gamma2-AuZn3
functional: r2SCAN
D_calc: 10.79 g/cc
energy above the convex hull of competing phases: -23 meV per atom
atomization energy per atom: 2.14 eV per atom
DOS at E_F: 0.25 per eV per atom

YbRu2O4 [#10]
functional: r2SCAN
D_calc: 8.427 g/cc
average nearest-neighbor distance ⟨d_NN⟩: 1.976 Å
lattice constant c: 9.161 Å
conventional unit cell angle β: 101.5 deg
average distance from the Ru site to its 5 nearest neighbors: 2.038 Å

melt-quenched amorphous SiO2–ZrO2 (93 mol% SiO2, 7 mol% ZrO2)
functional: r2SCAN+rVV10
remark: a learned potential made the glass
material density: 2.41 g/cc

Y4Co [#43]
functional: r2SCAN
D_calc: 4.67 g/cc
energy above the convex hull of competing phases: 69 meV per atom
atomization energy per atom: 4.22 eV per atom
DOS at E_F: 0.93 per eV per atom

Ti3W2Pt2C4 [R-3m]
functional: r2SCAN
D_calc: 12.28 g/cc
energy above the convex hull of competing phases: 68 meV per atom
atomization energy per atom: 7.17 eV per atom
DOS at E_F: 0.35 per eV per atom

amorphous Hf71Al16Ta8Zr5 oxide
functional: r2SCAN+rVV10
remark: a learned potential made the glass
material density: 8.43 g/cc

amorphous Ti65Hf35 oxide
functional: r2SCAN+rVV10
remark: a learned potential made the glass
material density: 6.01 g/cc

Zn2OTe [#33]
functional: r2SCAN+rVV10
D_calc: 6.24 g/cc
energy above the convex hull of competing phases: 143 meV per atom
atomization energy per atom: 3.14 eV per atom

melt-quenched amorphous (La2O3)0.454(SiO2)0.462(Al2O3)0.085
functional: r2SCAN+rVV10
remark: a learned potential made the glass
material density: 5.02 g/cc

Sc2MoN4 [#63]
functional: r2SCAN
D_calc: 4.87 g/cc
energy above the convex hull of competing phases: 300 meV per atom
atomization energy per atom: 5.84 eV per atom
DOS at E_F: 0.39 per eV per atom

C14H8Te2 [#14]
functional: r2SCAN+D3(BJ)
D_calc: 2.318 g/cc
average nearest-neighbor distance ⟨d_NN⟩: 1.243 Å
lattice parameter a: 11.96 Å
lattice constant c: 8.602 Å
conventional unit cell angle β: 109.8 deg

YIn15Sb16 [Cm]
functional: r2SCAN+rVV10
D_calc: 5.54 g/cc
energy above the convex hull of competing phases: 60 meV per atom
atomization energy per atom: 2.98 eV per atom

TaMnIr2 [#123]
functional: r2SCAN
D_calc: 17.39 g/cc
energy above the convex hull of competing phases: -10 meV per atom
atomization energy per atom: 6.96 eV per atom
DOS at E_F: 0.54 per eV per atom

Sr4Al2Ir2SbAsO6 [P4mm]
functional: PBEsol
D_calc: 7.33 g/cc
energy above the convex hull of competing phases: 37 meV per atom
DOS at E_F: 0.22 per eV per atom

MoRuP [Pnma]
functional: r2SCAN
D_calc: 9.36 g/cc
energy above the convex hull of competing phases: -40 meV per atom
atomization energy per atom: 5.67 eV per atom
DOS at E_F: 0.41 per eV per atom

Lu15ZrO24 [#5]
functional: r2SCAN
D_calc: 9.28 g/cc

MnFe2Sn3 [#65]
functional: r2SCAN
D_calc: 7.74 g/cc
energy above the convex hull of competing phases: 40 meV per atom
atomization energy per atom: 3.70 eV per atom
DOS at E_F: 0.62 per eV per atom

CaV4O9 [P4/n]
functional: r2SCAN+U
D_calc: 3.73 g/cc
energy above the convex hull of competing phases: 8 meV per atom

Nb2Te3 [#12], spin polarization neglected
functional: r2SCAN+rVV10
D_calc: 7.48 g/cc
atomization energy per atom: 4.66 eV per atom
DOS at E_F: 0.286 per eV per atom

Cd3GeN [#221]
functional: r2SCAN
D_calc: 7.372 g/cc
average nearest-neighbor distance ⟨d_NN⟩: 2.475 Å
lattice parameter a: 4.571 Å
average distance from the Cd site to its 2 nearest neighbors: 2.285 Å

Tl2MoCl6 [#139]
functional: r2SCAN+U+rVV10
D_calc: 5.09 g/cc

Sr2NiRhO6 [#225]
functional: r2SCAN+U
D_calc: 5.98 g/cc

a-Ti58Nb25Si17 (at.%)
functional: r2SCAN
remark: a learned potential made the glass
material density: 5.505 g/cc
average CN: 12.2
mean bond length: 2.892 Å
formation energy per atom: -0.193 eV per atom

AgMg2GaS4 [I-42m]
functional: r2SCAN+rVV10
D_calc: 3.36 g/cc
energy above the convex hull of competing phases: 27 meV per atom
atomization energy per atom: 3.90 eV per atom